{"compound": "Na2NpO3", "space_group": "C2/m, No. 12", "method": "r²SCAN", "electron DOS effective mass [m_e]": 16, "N_C (300 K) [cm^-3]": 1.6e+21, "E(next same-spin CB) − E(lowest CB) [eV]": 0.00, "hole mass [m_e]": 47, "DOS effective mass m*_DOS (holes) [m_e]": 26, "effective valence band density of states (300 K) [cm^-3]": 3.4e+21}
{"compound": "SrSnS2", "space_group": "Pmn21, No. 31", "method": "r2SCAN+rVV10", "electron DOS effective mass [m_e]": 1.1, "N_C (300 K) [cm^-3]": 2.9e+19, "energy separation to the next conduction band [eV]": 0.01, "hole mass [m_e]": 0.27, "DOS effective mass m*_DOS (holes) [m_e]": 0.72, "effective valence band density of states (300 K) [cm^-3]": 1.5e+19}
{"compound": "LiBaHoS3", "space_group": "Cmcm, No. 63", "method": "r²SCAN", "electron DOS effective mass [m_e]": 0.52, "N_C (300 K) [cm^-3]": 9.4e+18, "energy separation to the next conduction band [eV]": 0.68, "hole mass [m_e]": 0.99, "DOS effective mass m*_DOS (holes) [m_e]": 1.4, "effective valence band density of states (300 K) [cm^-3]": 4.1e+19}
{"compound": "CdB12H12", "space_group": "Cc", "method": "r2SCAN+rVV10", "electron DOS effective mass [m_e]": 5.1, "N_C (300 K) [cm^-3]": 2.9e+20, "energy separation to the next conduction band [eV]": 0.00, "hole mass [m_e]": 1.9, "DOS effective mass m*_DOS (holes) [m_e]": 2.4, "effective valence band density of states (300 K) [cm^-3]": 9.1e+19}
{"compound": "RbBiZnO3", "space_group": "P21/m", "method": "r²SCAN", "electron DOS effective mass [m_e]": 1.3, "N_C (300 K) [cm^-3]": 3.5e+19, "energy separation to the next conduction band [eV]": 0.81, "hole mass [m_e]": 6.8, "DOS effective mass m*_DOS (holes) [m_e]": 11, "effective valence band density of states (300 K) [cm^-3]": 8.6e+20}
{"compound": "Na3TcCl7", "space_group": "Cm, No. 8", "method": "r2SCAN+rVV10", "electron DOS effective mass [m_e]": 19, "N_C (300 K) [cm^-3]": 2.1e+21, "E(next same-spin CB) − E(lowest CB) [eV]": 0.00, "DOS effective mass m*_DOS (holes) [m_e]": 14, "effective valence band density of states (300 K) [cm^-3]": 1.2e+21, "separation of the two highest valence bands in the VBM spin channel [eV]": 0.09}
{"compound": "C20H30Cl2O2P2Pt", "space_group": "P-1, No. 2", "method": "r2SCAN+rVV10", "electron DOS effective mass [m_e]": 6.1, "N_C (300 K) [cm^-3]": 3.8e+20, "energy separation to the next conduction band [eV]": 0.36, "hole mass [m_e]": 12, "DOS effective mass m*_DOS (holes) [m_e]": 12, "effective valence band density of states (300 K) [cm^-3]": 1e+21}
{"compound": "NHS2O4Cl2", "space_group": "P21/c, No. 14", "method": "r2SCAN+rVV10", "electron DOS effective mass [m_e]": 1.8, "N_C (300 K) [cm^-3]": 5.9e+19, "energy separation to the next conduction band [eV]": 0.04, "hole mass [m_e]": 8.4, "DOS effective mass m*_DOS (holes) [m_e]": 13, "effective valence band density of states (300 K) [cm^-3]": 1.2e+21}
{"compound": "MnGaF5", "space_group": "C2/c, No. 15", "method": "r2SCAN+U", "electron DOS effective mass [m_e]": 0.51, "N_C (300 K) [cm^-3]": 9.2e+18, "E(next same-spin CB) − E(lowest CB) [eV]": 2.06, "hole mass [m_e]": 9.4, "DOS effective mass m*_DOS (holes) [m_e]": 9.9, "effective valence band density of states (300 K) [cm^-3]": 7.8e+20}
{"compound": "C18H8B2N4O4", "space_group": "P-1, No. 2", "method": "r2SCAN+rVV10", "electron DOS effective mass [m_e]": 4.2, "N_C (300 K) [cm^-3]": 2.1e+20, "energy separation to the next conduction band [eV]": 2.78, "hole mass [m_e]": 1.2, "DOS effective mass m*_DOS (holes) [m_e]": 3.4, "effective valence band density of states (300 K) [cm^-3]": 1.6e+20}
{"compound": "CsInP2Se7", "space_group": "C2, No. 5", "method": "r2SCAN+rVV10", "electron DOS effective mass [m_e]": 2.0, "N_C (300 K) [cm^-3]": 7.3e+19, "energy separation to the next conduction band [eV]": 0.28, "hole mass [m_e]": 1.1, "DOS effective mass m*_DOS (holes) [m_e]": 2.7, "effective valence band density of states (300 K) [cm^-3]": 1.1e+20}
{"compound": "Rb3Sc3HfSe8", "space_group": "R-3m, No. 166", "method": "r2SCAN+rVV10", "electron DOS effective mass [m_e]": 0.71, "N_C (300 K) [cm^-3]": 1.5e+19, "energy separation to the next conduction band [eV]": 0.14, "hole mass [m_e]": 0.57, "DOS effective mass m*_DOS (holes) [m_e]": 1.5, "effective valence band density of states (300 K) [cm^-3]": 4.7e+19}
{"compound": "C3H9B3Cl9N3Si3", "space_group": "R3c, No. 161", "method": "r2SCAN+rVV10", "electron DOS effective mass [m_e]": 0.72, "N_C (300 K) [cm^-3]": 1.5e+19, "energy separation to the next conduction band [eV]": 0.23, "hole mass [m_e]": 49, "DOS effective mass m*_DOS (holes) [m_e]": 21, "effective valence band density of states (300 K) [cm^-3]": 2.5e+21}
{"compound": "K10O3I4", "space_group": "I4/mmm", "method": "r2SCAN+rVV10", "electron DOS effective mass [m_e]": 0.35, "N_C (300 K) [cm^-3]": 5.3e+18, "energy separation to the next conduction band [eV]": 0.34, "hole mass [m_e]": 2.2, "DOS effective mass m*_DOS (holes) [m_e]": 4.5, "effective valence band density of states (300 K) [cm^-3]": 2.4e+20}
{"compound": "Rb4GeBr6", "space_group": "R-3c, No. 167", "method": "r2SCAN+rVV10", "electron DOS effective mass [m_e]": 3.9, "N_C (300 K) [cm^-3]": 1.9e+20, "energy separation to the next conduction band [eV]": 0.00, "hole mass [m_e]": 4.7, "DOS effective mass m*_DOS (holes) [m_e]": 5.7, "effective valence band density of states (300 K) [cm^-3]": 3.4e+20}
{"compound": "Rb2PdBrCl3", "space_group": "Amm2, No. 38", "method": "r2SCAN+rVV10", "electron DOS effective mass [m_e]": 1.7, "N_C (300 K) [cm^-3]": 5.6e+19, "energy separation to the next conduction band [eV]": 3.89, "hole mass [m_e]": 6.4, "DOS effective mass m*_DOS (holes) [m_e]": 7.6, "effective valence band density of states (300 K) [cm^-3]": 5.2e+20}